The Sn-Mg pair (Sn_Hf–Mg_Hf) in baddeleyite-type hafnium dioxide was studied in HSE (remark: the host may rearrange around Mg_Hf–Sn_Hf(+2); shallow levels aren't counted), where its maximum stable charge equals 2 e.
Ba₂ScBiO₆ (space group #148) was studied in r²SCAN (remark: doubtful), where its electron effective mass equals 0.54 m_e.
Ti₁₂AgZn₃ (space group #123) was studied in GGA-PBEsol, where its N(E) within ~0.4 eV of EF equals 1.295 states/eV per atom.
Within r²SCAN+rVV10 shifted to the HSE06 gap, Rb2PbHgCl6 (space group R-3) is found to have a static refractive index n(0) of 1.91, an electronic contribution to the dielectric constant of 3.65, a refractive index at a wavelength of 589 nm of 2.00, a long-wavelength birefringence of 0.044, a birefringence (λ = 589 nm) of 0.053 and an Abbe coefficient of 11.
H at an interstitial site (Hᵢ) in MgGa₂N₂ (space group #166) was studied in r²SCAN, where its binding energy of a single interstitial H atom equals -2.01 eV, its V(host + one H atom) − V(host) equals 2.0 Å³ and its Δμ_tot of the cell upon incorporation of a single H atom equals 1 Bohr magnetons.
Fr2KTlCl6 (space group Fm-3m) was studied in r²SCAN+rVV10, where its highest NQR transition frequency for Cl equals 12.1 MHz.
Ru₂Al₃ (space group #139) (-4.5% equibiaxial strain in (110)) was studied in PET-MAD-S 1.6 (machine-learned potential), where its lowest Γ-point phonon frequency excluding acoustic modes (imaginary reported as negative) equals 144.9 1/cm.
Fe₅Pd₆Au (space group #71) was studied in r²SCAN, where its magnetic moment equals 1.5 μ_B/atom.
Within r²SCAN, HfZrCuIn (space group #99) is found to have a ρλ product along the least favorable axis of 26.1 ×10⁻¹⁶ Ω m².
Ba₂BiCoO₆ (space group #139) was studied in r²SCAN+U, where its bulk modulus B equals 119 GPa.
Tl₃O₄ (space group #227) was studied in r²SCAN, where its mean Bader basin volume V_Bader of Tl equals 18.9 Å³ and its mean Bader basin volume V_Bader of O equals 14.0 Å³.
Sr₃ZnGa (space group #63) was studied in r²SCAN+rVV10, where its PDOS(EF) of strontium 4d orbitals per eV per atom of Sr equals 0.54, its PDOS(EF) of zinc 3d orbitals per eV per atom of Zn equals 0.007, its PDOS(EF) of gallium 4s orbitals per eV per atom of Ga equals 0.021 and its PDOS(EF) of gallium 4p orbitals per eV per atom of Ga equals 0.93.
Cu₇GaAl₄ (space group #2) was studied in r²SCAN, where its elastic constant C44 equals 65.0 GPa, its elastic constant C55 equals 77.8 GPa, its elastic constant C66 equals 55.4 GPa, its elastic constant C14 equals -0.5 GPa, its elastic constant C15 equals -8.9 GPa and its elastic constant C16 equals 7.2 GPa.
bcc cobalt was studied in r²SCAN, where its G-modulus equals 104 GPa and its tensile modulus equals 269 GPa. In experiments on Co (P63/mmc), the shear modulus is 75 GPa. In experiments on Co (hexagonal, P63/mmc), the Young's modulus is 209 GPa.
Within r²SCAN, Na₃Tl₂InO₆ (space group #12) is found to have an elastic constant C44 of 39.8 GPa, an elastic constant C55 of 40.0 GPa, an elastic constant C66 of 58.4 GPa, an elastic constant C15 of 7.1 GPa, an elastic constant C25 of -6.9 GPa and an elastic constant C35 of -0.1 GPa.
Sm₇VO₄Se₈ (space group #55) was studied in r²SCAN shifted to the HSE06 gap (remark: 4f levels left out), where its calculated absorption onset energy minus bandgap equals 0.97 eV, its direct absorption onset at α = 10 μm⁻¹ equals 4.02 eV, its optical absorption coefficient for vertical transitions at a wavelength of 589 nm equals 0.00 per μm and its theoretical maximum power conversion efficiency of a 0.5 μm thick solar cell from direct absorption equals 2.8 %.
Within r²SCAN, Y₂Au₄GaAl₃ (space group #115) is found to have a density of states at the Fermi energy including spin-orbit interaction of 0.39 per eV per atom.
stannite-type CuMn₂InSe₄ was studied in r²SCANh, where its magnetic moment equals 0.0 μ_B/atom.
C₂H₆ClN₅ (space group #19) was studied in r²SCAN+rVV10, where its convex hull distance ΔE_hull equals 370 meV/atom, its cohesive energy (E_coh) equals 3.93 eV per atom and its density ρ equals 1.66 g/cm^3.
Within r²SCAN+rVV10, single-layer ZrNCl supported on ZrN(100) is found to have an unrelaxed W_sep of 1.34 J/m², an interface distance d of 2.77 Å, a work function Φ of the contact of 2.14 eV and a sheet-induced vacuum level shift of 2.36 eV.
Within r²SCAN, MnCo₂Zn (space group #123) is found to have a lightness in the CIE L*a*b* color space of 78, a CIE 1976 a* coordinate of -1, a b* of 0.00 and a CIELAB chroma C* of 1.
Within r²SCAN, La₂Pt₆As (space group #12) is found to have a closest Pt–As contact distance of 2.51 Å and a closest La–Pt contact distance of 3.00 Å.
Within r²SCAN+rVV10, Mg2ZnTe3 (space group Cc) is found to have a mean on-site force constant Φii of Mg of 82 N/m, a mean on-site force constant Φii of Zn of 81 N/m and a mean on-site force constant Φii of Te of 103 N/m.
Within r²SCAN, FeRu4Ir3 (space group Pmn21) is found to have a density of electronic states at εF of 0.76 per eV per atom.
Mg3Cd3Se5Te (space group P3m1) was studied in PET-OMat-S (machine-learned potential), where its Voigt–Reuss–Hill shear modulus equals 9.90 GPa, its E_VRH equals 27.55 GPa, its elastic stiffness coefficient c11 equals 62.84 GPa, its elastic stiffness coefficient c12 equals 36.31 GPa, its elastic stiffness coefficient c13 equals 29.42 GPa and its elastic stiffness coefficient c33 equals 66.44 GPa.
RhPtGe₄ (space group #15) was studied in r²SCAN, where its R at λ = 450 nm equals 53 %, its R at λ = 550 nm equals 54 %, its R at λ = 633 nm equals 52 % and its R at λ = 650 nm equals 52 %.
Within GGA-PBEsol, Rb₂LiPF₆ (space group #225) is found to have a calculated direct gap Eg,dir of 4.276 eV.
Within r²SCAN+U, Cs2Co(SO4)2·6H2O (space group P21/c) is found to have an electron density-of-states effective mass of 22 m_e, a CB effective density of states at 300 K of 2.6e+21 per cm³, a ΔE to next CB (same spin) of 0.00 eV, a ΔE from CBM to opposite-spin CBM of 1.01 eV, a valence band DOS mass of 17 m_e and a Nv at 300 K of 1.7e+21 per cm³.
LaZrSb₂ (space group #166) was studied in r²SCAN+rVV10, where its ρλ product along the least favorable axis equals 20.2 ×10⁻¹⁶ Ω m².
Pt₂SnO₆ (space group #12) was studied in r²SCAN+rVV10, where its formation enthalpy equals -1.0 eV per atom.
KAlAs₂O₇ (space group #2) was studied in r²SCAN, where its hole effective mass at 12° from the normal to the ac plane equals 3.7 m_e, its hole effective mass at 14° from the c axis equals 6.0 m_e and its hole effective mass at 10 degrees from the crystallographic a direction equals 14 m_e.
FrYbMnSe₃ (space group #63) was studied in r²SCAN+rVV10, where its Yb 5d orbital occupancy per atom equals 2.0, its Yb 4f orbital occupancy per atom equals 13.4, its mean energy of the filled ytterbium 4f states measured from the Fermi level equals -1.26 eV, its Mn 3d orbital occupancy per atom equals 5.3, its mean energy of the filled manganese 3d states measured from the Fermi level equals -2.90 eV and its Se 4p orbital occupancy per atom equals 4.8.